Calculated properties

Within r²SCAN shifted to the HSE06 gap+SOC, Rb3Ac2BiS6 [C2/m, No. 12] is found to have a threshold energy for direct absorption of 1 per micrometer of 3.20 eV, a calculated optical absorption onset relative to Eg of 0.02 eV, a threshold energy for direct absorption of 10 per micrometer of 3.20 eV, a direct absorption coefficient at 589 nm of 0.00 per μm and an ideal solar conversion efficiency of a 0.5 micron thick PV cell without phonon-assisted absorption of 2.8 %.
Ca6Pd5Cu [Immm] was studied in DFT-r2SCAN, where its average Ca Bader charge equals 1.33 e, its average Pd Bader charge equals -1.40 e and its average Cu Bader charge equals -0.98 e.
The 119Sn nuclear gamma resonance (NGR) spectrum of RhPdAgSn [F-43m, No. 216] was studied in DFT-r2SCAN, where its Sn isomer shift δ (vs. CaSnO3 or SnO2) equals 1.43 mm/s and its Sn quadrupole splitting equals 0.00 mm/s.
hexagonal NbN(10-10) deposited on ZrB12(110) was studied in r²SCAN+rVV10, where its work of separation equals 3.39 J m⁻², its minimum atom–atom distance between film and substrate equals 1.49 Å and its Φ(NbN) − Φ(ZrB12) equals 0.609 eV.
Cmcm Ta3N5(110) on I4/mmm BaO2(001) was studied in r²SCAN+rVV10, where its work of separation equals 0.77 J m⁻², its minimum atom–atom distance between film and substrate equals 1.82 Å and its dipole potential step across the interface equals 1.17 eV.
Within DFT-r2SCAN, holmium stannate pyrochlore (remark: without LO-TO splitting) is found to have a highest-frequency Γ mode without LO–TO splitting of 754 cm-1.
A silicon-on-phosphorus substitution in Au3SnP7 [P21/m, No. 11] (site 4f at 0.17 0.08 0.83, in the growth that favours it most) was studied in r²SCAN with HSE06 band edges, where its defect formation energy E^f for a mid-gap Fermi level equals 0.27 eV.
Within DFT-r2SCAN, ZnAu2F8 [P21/c, No. 14] is found to have a m*_DOS (electrons) of 3.3 m₀, a conduction band effective density of states Nc at room temperature of 1.5e+20 cm^-3, an energy separation to the next conduction band of 0.00 eV, a hole effective mass mp* of 5.0 m₀, a hole DOS effective mass of 11 m₀ and an effective density of states in the valence band at room temperature of 8.7e+20 cm^-3.